Simulation summary

Within AM05, N_i^0 in Ge2HfN8Si3 [R-3m] (28-atom cell) is found to have a cell spin magnetic moment of 0.966 Bohr magnetons and a highest spin moment of any atom of 0.324 Bohr magnetons. Gd substituting for Bi in Bi2O2Se [I4/mmm] (1 in 10) was studied in DFT-r2SCAN, where its cell spin magnetic moment equals 7 Bohr magnetons and its highest spin moment of any atom equals 6.760 Bohr magnetons. Within DFT-PBEsol, Au substituting for Mg in MgTa2O6 [P42/mnm] (1 in 4) (remark: doubtful) is found to have a cell spin magnetic moment of 0.500 Bohr magnetons and a highest spin moment of any atom of 0.239 Bohr magnetons. Within mTASK, Cl_O in GaOPS3 [P1] (25% Cl) is found to have a cell spin magnetic moment of 0.999 Bohr magnetons and a highest spin moment of any atom of 0.307 Bohr magnetons. Ti_Si (site 2 of 3) in orthorhombic barium disilicide (1 in 16) was studied in DFT-PBEsol (remark: doubtful: the moment doesn't fit the electron count, so bands are partly filled on this k-mesh), where its cell spin magnetic moment equals 1.5 Bohr magnetons and its highest spin moment of any atom equals 0.836 Bohr magnetons. Ir substituting for Mg in Mg2Si [Fm-3m] (1 in 32) was studied in rMGGAC (remark: doubtful), where its cell spin magnetic moment equals 2.99 Bohr magnetons and its highest spin moment of any atom equals 1.075 Bohr magnetons. Bi_Si in beta-cristobalite silicon dioxide [I-42d] (25% Bi) was studied in MGGAC, where its cell spin magnetic moment equals 0.999 Bohr magnetons and its highest spin moment of any atom equals 0.283 Bohr magnetons. Zr_Bi (site 1 of 2) in Bi2Ca2O7 [Imma] (1 in 8) was studied in DFT-PBEsol, where its cell spin magnetic moment equals 1 Bohr magnetons and its highest spin moment of any atom equals 0.219 Bohr magnetons. Bi_Tc in O3SrTc [C2/m] (1 in 6) was studied in TM, where its cell spin magnetic moment equals 0.001 Bohr magnetons and its highest spin moment of any atom equals 0.000 Bohr magnetons. Ca_Li in ferroelectric lithium tantalate (1 in 8) was studied in TASK (remark: doubtful), where its cell spin magnetic moment equals 0.258 Bohr magnetons and its highest spin moment of any atom equals 0.068 Bohr magnetons. Within DFT-PBEsol, Vac_U^0 in Li3O4U [I4/mmm] (40-atom cell) is found to have a cell spin magnetic moment of 1 Bohr magnetons. Within DFT-r2SCAN, La_Ba (6-fold site) in Ba5Co5O14 [P-3m1] (1 in 5) is found to have a cell spin magnetic moment of 10 Bohr magnetons and a highest spin moment of any atom of 2.811 Bohr magnetons. Vac_Sn^0 (site 2 of 2) in Ca9O2Sn3 [P-3m1] (28-atom cell) was studied in SOGGA11, where its cell spin magnetic moment equals 1.999 Bohr magnetons and its highest spin moment of any atom equals 0.080 Bohr magnetons. A neutral Al vacancy in In2AlN3 [P63mc] (48-atom cell) was studied in r2SCAN+D3(BJ)-ATM, where its cell spin magnetic moment equals 3 Bohr magnetons and its highest spin moment of any atom equals 0.709 Bohr magnetons. Ni_Rh in LiRhSnZr [F-43m] (1 in 8) was studied in TASK, where its cell spin magnetic moment equals 0.985 Bohr magnetons and its highest spin moment of any atom equals 0.174 Bohr magnetons. Na_Ca in CaO5Sr4 [I4/m] (1 in 4) was studied in DFT-PBEsol (remark: doubtful: the moment doesn't fit the electron count, so bands are partly filled on this k-mesh), where its cell spin magnetic moment equals 0.731 Bohr magnetons and its highest spin moment of any atom equals 0.063 Bohr magnetons. Sn_As in AsH2InO5 [P-1] (1 in 4) was studied in AM05, where its cell spin magnetic moment equals 1 Bohr magnetons and its highest spin moment of any atom equals 0.533 Bohr magnetons. Ag_Cd in CdNa2Sb2Yb [Pmc21] (1 in 4) was studied in PBEsol+D3(BJ) (remark: doubtful; 4f moments left out), where its cell spin magnetic moment equals 0.002 Bohr magnetons and its highest spin moment of any atom equals 0.000 Bohr magnetons. Lu_Hf in C3HfSi2 [Imm2] (1 in 9) was studied in DFT-PBEsol (remark: doubtful: the moment doesn't fit the electron count, so bands are partly filled on this k-mesh), where its cell spin magnetic moment equals 0.700 Bohr magnetons and its highest spin moment of any atom equals 0.102 Bohr magnetons. Within r2SCAN+D4, Vac_Na^0 (site 3 of 3) in Cl6LuNa3 [R3] (30-atom cell) is found to have a cell spin magnetic moment of 0.995 Bohr magnetons and a highest spin moment of any atom of 0.136 Bohr magnetons. Within SOGGA11, a neutral H interstitial in Sr4HfO6 [R-3c] (44-atom cell) (remark: doubtful) is found to have a cell spin magnetic moment of 0.999 Bohr magnetons. Au_Zn (site 6 of 6) in HgS3SeZn3 [P3m1] (1 in 18) was studied in r2SCAN+D3(BJ) (remark: doubtful: the moment doesn't fit the electron count, so bands are partly filled on this k-mesh), where its cell spin magnetic moment equals 0.600 Bohr magnetons and its highest spin moment of any atom equals 0.160 Bohr magnetons. Vac_S^0 (site 4 of 6) in a sheet of S3SeSnTi (36-atom cell) was studied in r2SCAN+rVV10, where its cell spin magnetic moment equals 2 Bohr magnetons and its highest spin moment of any atom equals 0.550 Bohr magnetons. P_O (5-fold site) in BaO3 [Aea2] (8.33% P) was studied in TASK, where its cell spin magnetic moment equals 1 Bohr magnetons and its highest spin moment of any atom equals 0.251 Bohr magnetons. Within ωB97X, Vac_Sb^0 in Al2Ga2P3Sb [P3m1] (32-atom cell) (remark: doubtful) is found to have a cell spin magnetic moment of 0.500 Bohr magnetons and a highest spin moment of any atom of 0.116 Bohr magnetons. Within DFT-r2SCAN, Au_Al in AlCoMn2 [F-43m] (25% Au) (remark: doubtful: the run may have ended in a false, metastable or unconverged electronic or spin state) is found to have a cell spin magnetic moment of 32.05 Bohr magnetons and a highest spin moment of any atom of 3.618 Bohr magnetons. Within PBEsol+SOC, Se_Al in aluminum nitride [Fm-3m] (1 in 27) (remark: doubtful) is found to have a cell spin magnetic moment of 0.065 Bohr magnetons and a highest spin moment of any atom of 0.026 Bohr magnetons. Within DFT (LDA), S_Pb^0 (site 1 of 2) in Pb3S4Sn [Amm2] (24-atom cell) (remark: doubtful: the moment doesn't fit the electron count, so bands are partly filled on this k-mesh) is found to have a cell spin magnetic moment of 1.889 Bohr magnetons and a highest spin moment of any atom of 0.450 Bohr magnetons. Cd substituting for Li (site 1 of 3) in Li5ReO6 [C2/m] (1 in 20) was studied in DFT-r2SCAN, where its cell spin magnetic moment equals 1 Bohr magnetons and its highest spin moment of any atom equals 0.250 Bohr magnetons. Na_Al in CaTi2O4-type magnesium aluminum oxide (12.5% Na) was studied in DFT-PBEsol, where its cell spin magnetic moment equals 2 Bohr magnetons and its highest spin moment of any atom equals 0.352 Bohr magnetons. Nb_Zn in IGZO [R3m] (1 in 4) was studied in DFT (LDA) (remark: doubtful: the moment doesn't fit the electron count, so bands are partly filled on this k-mesh), where its cell spin magnetic moment equals 1.73 Bohr magnetons and its highest spin moment of any atom equals 1.201 Bohr magnetons. Within r2SCAN+rVV10, a neutral W interstitial in W3MoS7Se [Pm] (24-atom cell) (remark: doubtful: the moment doesn't fit the electron count, so bands are partly filled on this k-mesh) is found to have a cell spin magnetic moment of 0.761 Bohr magnetons and a highest spin moment of any atom of 0.175 Bohr magnetons.